Calculated properties

We ran r²SCAN on Ti2TaB4 (Immm) and found that its mean Bader basin volume (Ti) is 9.7 Å³, its mean Bader basin volume (Ta) is 11.4 Å³ and its mean Bader basin volume (B) is 9.6 Å³. We ran r²SCAN on Rb3Pr2SmO6 (C2/m) (remark: 4f levels left out) and found that its energy above hull is 2 meV/atom and its density is 5.73 g/cm³. We ran r²SCAN on Sc2Ni2Ge (Immm) and found that its mean Bader charge (Sc) is 1.52 e, its mean Bader charge (Ni) is -1.04 e and its mean Bader charge (Ge) is -0.97 e. We ran r2SCAN+rVV10 on Fr2SeBr6 (Fm-3m) and found that its electron density of states mass is 1.1 m_e, its effective density of conduction states at 300 K is 2.9e+19 per cm³, its distance to the next conduction band is 1.00 eV, its hole mass is 1.9 m_e, its hole density of states mass is 7.6 m_e and its effective density of valence states at 300 K is 5.2e+20 per cm³. When Ba6Te5Se (C2/m) is calculated with r2SCAN+rVV10, the mean phonon frequency (Ba) is 82 cm-1, the mean phonon frequency (Te) is 84 cm-1 and the mean phonon frequency (Se) is 98 cm-1. When carbon ditelluride (Pa-3) is calculated with HSE06+D3, the computed band gap is 2.12 eV. We ran HSE06 on Rb4Li2BiSb (Amm2) (uniaxial strain ε = +3% along [001]) and found that its computed band gap is 0.99 eV. When Cd2ZnSeS2 (Cmc21) is calculated with r²SCAN, the highest zone-centre vibration of the computed cell is 304.9 cm⁻¹. When Ca2H3I (P-3m1) (ion: H, by: vacancy, directions: 1) is calculated with a learned potential (on structures that it relaxed and DFT didn't), the migration barrier for H by vacancies along the easiest path, by a learned potential is 0.10 eV. When LaAg2Sn (Fm-3m) is calculated with r²SCAN, the volume is 23.4 Å³/atom. When Pd5PtCu6 (Cmmm) is calculated with r²SCAN, the states at the Fermi level is 0.67 per eV per atom. When Cs3LaTb2Te6 (C2/m) is calculated with r2SCAN+rVV10 (remark: 4f levels left out), the energy above hull is 5 meV/atom, the density is 5.57 g/cm³ and the formation energy with spin-orbit coupling is -1.683 eV/atom. When Y9In3C2 (P-3m1) is calculated with r²SCAN, the colour CIELAB (L*) is 73, the colour CIELAB (a*) is 6, the colour CIELAB (b*) is -2 and the colour CIELAB (C*) is 6. When Cs4SrSn3Se9 (R3) is calculated with r2SCAN and r2SCAN+rVV10, the highest polar longitudinal frequency is 265 cm-1. When the GaSe/HfNBr vdW heterojunction is calculated with r2SCAN+rVV10 with HSE06 band edges (remark: this method failed a lab check: barrier for holes), the hole barrier from the lower sheet into the upper is -0.660 eV. When a defect pair of a Ge vacancy and B on the Si site in zincblende Si0.5Ge0.5 (long-range-ordered alloy) is calculated with HSE06 (remark: B_Si–v_Ge(-2) can rearrange into a lower defect), the net spin moment (charge -2) is 1 μB.